With DFT-HSE06, we obtain for Al4Se5S in Cm a unit cell volume of 498.9 Å³, a number of atoms in the cell of 20 and a volume per atom of 24.94 Å³.

With PET-OMat-S (machine-learned potential), we obtain for Fe8Pt in I4/mmm a volume of the conventional unit cell (18 atoms) of 220.6 Å³ and a volume per atom of 12.25 Å³.